Computed values

Q: What does r2SCAN give for K4IrH6 (Im-3m)?
A: The Bader volume averaged over K sites is 31.6 Å³, the Bader volume averaged over Ir sites is 20.6 Å³ and the Bader volume averaged over H sites is 16.3 Å³.

Q: What does r2SCAN give for AgDySn (P6_3mc, #186)?
A: The Bader volume averaged over Dy sites is 18.2 Å³, the Bader volume averaged over Ag sites is 23.5 Å³ and the Bader volume averaged over Sn sites is 29.1 Å³.

Q: What does r2SCAN give for CaGe2Sr (Pmc2_1, #26)?
A: The Bader volume averaged over Sr sites is 20.8 Å³, the Bader volume averaged over Ca sites is 16.2 Å³ and the Bader volume averaged over Ge sites is 34.9 Å³.

Q: What does r2SCAN+U give for Cr3F9K (Amm2, #38)?
A: The Bader volume averaged over K sites is 22.6 Å³, the Bader volume averaged over Cr sites is 8.1 Å³ and the Bader volume averaged over F sites is 15.1 Å³.

Task: estimate the r2SCAN+rVV10 result for Br2ClGeTl (Cm, #8).
Answer: Bader volume averaged over Tl sites 36.7 Å³, Bader volume averaged over Ge sites 17.0 Å³, Bader volume averaged over Br sites 37.4 Å³ and Bader volume averaged over Cl sites 31.6 Å³

Q: What does r2SCAN+U+rVV10 give for Br9Cu2K3Ni (C2/m, #12)?
A: The Bader volume averaged over K sites is 22.1 Å³, the Bader volume averaged over Cu sites is 12.1 Å³, the Bader volume averaged over Ni sites is 11.1 Å³ and the Bader volume averaged over Br sites is 33.6 Å³.

Task: estimate the r2SCAN+rVV10 result for Bi2CaSb (P4/mmm, #123).
Answer: Bader volume averaged over Ca sites 15.1 Å³, Bader volume averaged over Bi sites 33.3 Å³ and Bader volume averaged over Sb sites 35.3 Å³

Task: estimate the r2SCAN+rVV10 result for C32H22Cd2N6O14 (P-1, #2).
Answer: Bader volume averaged over Cd sites 14.3 Å³, Bader volume averaged over C sites 9.1 Å³, Bader volume averaged over O sites 16.7 Å³, Bader volume averaged over N sites 10.8 Å³ and Bader volume averaged over H sites 5.9 Å³

Q: What does r2SCAN give for Ca2IrNZn (P4/mmm, #123)?
A: The Bader volume averaged over Ca sites is 13.4 Å³, the Bader volume averaged over Ir sites is 27.5 Å³, the Bader volume averaged over Zn sites is 28.3 Å³ and the Bader volume averaged over N sites is 11.8 Å³.

Q: What does r2SCAN give for PdPtSn2 (P2_1/m, #11)?
A: The Bader volume averaged over Pd sites is 19.2 Å³, the Bader volume averaged over Pt sites is 21.8 Å³ and the Bader volume averaged over Sn sites is 18.3 Å³.

Task: estimate the r2SCAN result for AsCaNi2Si (I4mm, #107).
Answer: Bader volume averaged over Ca sites 12.7 Å³, Bader volume averaged over Ni sites 14.0 Å³, Bader volume averaged over Si sites 16.0 Å³ and Bader volume averaged over As sites 21.2 Å³

Q: What does r2SCAN+rVV10 give for Al2As4Ba2La (C2/m, #12)?
A: The Bader volume averaged over Ba sites is 29.1 Å³, the Bader volume averaged over La sites is 22.5 Å³, the Bader volume averaged over Al sites is 8.8 Å³ and the Bader volume averaged over As sites is 37.4 Å³.